DFT results

| crystal | space group | method | remark | result |
|---|---|---|---|---|
| K2TcO2F4 | C2/m | DFT-r2SCAN | - | unit cell volume (Z = 2) 266.2 Å³; volume per atom 14.79 Å³ |
| LaRhSb2 | P4/nmm | r2SCAN+rVV10 | - | unit cell volume 200.2 Å³; number of atoms in the cell 8; volume per atom 25.03 Å³ |
| NaGa3 | Fm-3m | MACE-MPA-0 (machine-learned potential) | - | volume of the conventional unit cell 326.8 Å³; number of atoms in the cell 16 |
| SiC | R3m | DFT-r2SCAN | - | unit-cell volume (hexagonal axes) 247.9 Å³; number of atoms in the cell 24 |
| K2AgVS4 | Fddd | LAK | - | volume of the conventional unit cell (64 atoms) 1708 Å³ |
| Sc3CoRh2Pt6 | C2/m | DFT-r2SCAN | doubtful | cell volume (24 atoms) 367.9 Å³; volume per atom 15.33 Å³ |
| Ti2Ag2Al | I4/mmm | DFT-r2SCAN | - | unit cell volume (10 atoms) 167.3 Å³ |
| BaCO3 | Fm-3m | DFT-HSE06 | - | volume of the conventional unit cell 4002 Å³; number of formula units Z 32 |
| MoSi2-type Hf2Cu | - | PBE0 | - | conventional cell volume 114.1 Å³; number of atoms in the cell 6; volume per atom 19.01 Å³ |
| ordered CdTe0.5S0.5 | P-4m2 | r2SCAN+rVV10 | - | unit-cell volume 118.1 Å³; number of atoms in the cell 4 |
| LiMnN2 | I-42d | DFT-r2SCAN | - | unit cell volume (Z = 4) 170.4 Å³ |
| LaYS2 | R3m | DFT-r2SCAN | - | cell volume (hexagonal axes, Z = 3) 284.1 Å³ |